First-principles data

Q: What does GGA-PBEsol give for HfWN$_2$ [P$\bar{6}$, hexagonal]?
A: The unit cell volume (12 atoms) is 136.7 Å³.

Q: What does PBE0 give for Pb$_2$Zn$_3$S$_2$Se$_3$ [R3m, rhombohedral]?
A: The unit cell volume (hexagonal axes) is 810.2 Å³ and the number of formula units Z is 3.